DFT results

trigonal Ga2B4N5P [P3m1, trigonal] | r²SCAN+rVV10 | conventional cell volume (12 atoms): 123.8 Å³
trigonal In2ZrF6 [P-3m1, trigonal] | DFT (LDA) | cell volume V (Z = 1): 142.2 Å³
orthorhombic LiIrNiGa [Imm2, orthorhombic] | PET-OMat-S (machine-learned potential) | unit cell volume (Z = 2): 99.64 Å³
trigonal Ba2Zn2O2SeTe [P3m1, trigonal] | r²SCAN+D3(BJ) | unit cell volume (Z = 1): 192.4 Å³
tetragonal ordered CdS0.2Te0.8 [I-4, tetragonal] | AM05 | volume of the conventional unit cell: 641.3 Å³ | number of atoms in the cell: 20
cubic HfCl2 (hafnium dichloride) [Fm-3m, cubic] | DFT-PBEsol | unit cell volume: 231.1 Å³ | number of formula units Z: 4 | volume per atom: 19.26 Å³
orthorhombic In2B2As3Sb [Fmm2, orthorhombic] | DFT-r2SCAN | volume of the unit cell: 693.1 Å³ | number of atoms in the cell: 32
Ba2YInSe5 [Cmc21] | DFT-HSE06 | cell volume V (Z = 4): 1093 Å³